Calculated properties

IrSb2 [#14], temperature: 300, mass of: Ir, mass: 95.8 by Boltzmann equation in r²SCAN, with Ir's mass set to 95.8 -> directionally averaged κL at room temperature from the r2SCAN phonon BTE with one element's mass altered 21.04 W m⁻¹ K⁻¹, lattice thermal conductivity along the most conductive direction at room temperature (BTE, r2SCAN, atomic mass of one element changed) 23.35 W m⁻¹ K⁻¹, r2SCAN BTE phonon thermal conductivity κph in the direction of poorest heat conduction at room temperature, with one element assigned a different mass 16.98 W m⁻¹ K⁻¹, ratio of κph along the most conductive direction to that along the least conductive at room temperature with one element assigned a different mass (Boltzmann transport, r²SCAN meta-GGA) 1.38, mean phonon thermal conductivity of the isotopically pure crystal at room temperature from the Boltzmann transport equation in r2SCAN, with the mass of one element altered 21.40 W m⁻¹ K⁻¹, mean phonon Γ/ω at room temperature (r2SCAN BTE, atomic mass of one species altered) 0.25 %
Ba3CeS7 [#44], temperature: 300, mass of: S, mass: 79.0 by Boltzmann equation in r²SCAN+rVV10, with S's mass set to 79 -> directionally averaged κL at room temperature from the r2SCAN phonon BTE with one element's mass altered 1.91 W m⁻¹ K⁻¹, lattice thermal conductivity along the most conductive direction at room temperature (BTE, r2SCAN, atomic mass of one element changed) 2.23 W m⁻¹ K⁻¹, r2SCAN BTE phonon thermal conductivity κph in the direction of poorest heat conduction at room temperature, with one element assigned a different mass 1.53 W m⁻¹ K⁻¹, ratio of κph along the most conductive direction to that along the least conductive at room temperature with one element assigned a different mass (Boltzmann transport, r²SCAN meta-GGA) 1.45, mean phonon thermal conductivity of the isotopically pure crystal at room temperature from the Boltzmann transport equation in r2SCAN, with the mass of one element altered 1.92 W m⁻¹ K⁻¹, mean phonon Γ/ω at room temperature (r2SCAN BTE, atomic mass of one species altered) 1.57 %
LaFe3IrSb12 [R-3], temperature: 300, mass of: La, mass: 200.0 by Boltzmann equation in r²SCAN, with La's mass set to 200 -> directionally averaged κL at room temperature from the r2SCAN phonon BTE with one element's mass altered 2.92 W m⁻¹ K⁻¹, lattice thermal conductivity along the most conductive direction at room temperature (BTE, r2SCAN, atomic mass of one element changed) 2.98 W m⁻¹ K⁻¹, r2SCAN BTE phonon thermal conductivity κph in the direction of poorest heat conduction at room temperature, with one element assigned a different mass 2.89 W m⁻¹ K⁻¹, ratio of κph along the most conductive direction to that along the least conductive at room temperature with one element assigned a different mass (Boltzmann transport, r²SCAN meta-GGA) 1.03, mean phonon thermal conductivity of the isotopically pure crystal at room temperature from the Boltzmann transport equation in r2SCAN, with the mass of one element altered 2.94 W m⁻¹ K⁻¹, mean phonon Γ/ω at room temperature (r2SCAN BTE, atomic mass of one species altered) 0.90 %
zinc-blende GeSi, temperature: 300, mass of: Si, mass: 72.6 by Boltzmann equation in r²SCAN, with Si's mass set to 72.6 -> directionally averaged κL at room temperature from the r2SCAN phonon BTE with one element's mass altered 79.64 W m⁻¹ K⁻¹, lattice thermal conductivity along the most conductive direction at room temperature (BTE, r2SCAN, atomic mass of one element changed) 79.64 W m⁻¹ K⁻¹, r2SCAN BTE phonon thermal conductivity κph in the direction of poorest heat conduction at room temperature, with one element assigned a different mass 79.64 W m⁻¹ K⁻¹, ratio of κph along the most conductive direction to that along the least conductive at room temperature with one element assigned a different mass (Boltzmann transport, r²SCAN meta-GGA) 1.00, mean phonon thermal conductivity of the isotopically pure crystal at room temperature from the Boltzmann transport equation in r2SCAN, with the mass of one element altered 88.55 W m⁻¹ K⁻¹, mean phonon Γ/ω at room temperature (r2SCAN BTE, atomic mass of one species altered) 0.32 %